crystal; symmetry; system; method; remark; result
K2CaThSe4; P2/m; at 300 K; r2SCAN+rVV10; -; "median speed (heat carriers along the worst direction) 1.0 km/s; median lifetime (heat carriers along the worst direction) 11 ps"
Rb2KPuF6; C2/m; -; DFT (r2SCAN); -; "sizes of spin moments (with spin-orbit coupling, Pu) 4.22 μB; net spin moment (with spin-orbit coupling) 4.86 μB per formula unit"
rutile GeO2; P4_2/mnm; oxygen divacancy; hybrid DFT (HSE06); v_O–v_O(+4) may not be converged; net spin moment (charge +4) 0 μB
WSi; P4/nmm; -; PBEsol + SOC; -; "plasma energy 3.1 eV; root mean square Fermi speed 0.54 ×10⁶ m/s; coupling weighted logarithmic mean phonon energy 22 meV; coupling weighted root mean square phonon energy 27 meV; lambda times mean square phonon energy 110 meV²; phonon energy below which half of lambda lies 20 meV"